{"compound": "Na3Tl3CdCl8", "space_group": "R-3m", "method": "r2SCAN+rVV10", "calculated least direct gap with spin-orbit coupling [eV]": 3.49}
{"compound": "GeSiCSn", "space_group": "Cc, #9", "method": "hybrid DFT (HSE06)", "lowest optical phonon at the zone centre (negative if imaginary) [cm⁻¹]": 102.3}
{"compound": "Ni₃Nb", "space_group": "Pmmn, #59", "method": "DFT (r2SCAN)", "plasma energy [eV]": 3.5, "root mean square Fermi speed [×10⁶ m/s]": 0.29, "coupling weighted logarithmic mean phonon energy [meV]": 20, "coupling weighted root mean square phonon energy [meV]": 22, "lambda times mean square phonon energy [meV²]": 150, "phonon energy below which half of lambda lies [meV]": 22}
{"compound": "Cs₂TeCl₄IBr", "space_group": "I4mm, #107", "method": "PBEsol+D3", "formation energy [eV/atom]": -1.6}
{"compound": "HoOCl", "space_group": "P4/nmm", "method": "DFT (r2SCAN)", "mean phonon frequency (Ho) [cm-1]": 132, "mean phonon frequency (O) [cm-1]": 461, "mean phonon frequency (Cl) [cm-1]": 169}
{"compound": "CdMgTe2", "space_group": "P4/mmm", "method": "SevenNet-l3i5 (machine-learned potential)", "lowest optical phonon at the zone centre (negative if imaginary) [cm⁻¹]": 19.80}
{"compound": "MoₓW₁₋ₓTe₂ (x = 0.75)/MoTe₂ heterobilayer", "method": "r2SCAN+rVV10 with HSE06 band edges", "remark": "this method failed a lab check: barrier for holes", "hole barrier from the lower sheet into the upper [eV]": -0.108}
{"compound": "RuSc₃B₇", "space_group": "Cmcm, #63", "method": "DFT (r2SCAN)", "shear modulus [GPa]": 186, "Young's modulus [GPa]": 428, "Poisson ratio": 0.15, "density [g/cm³]": 4.63, "hydrostatic bulk modulus [GPa]": 203, "universal anisotropy index": 0.06}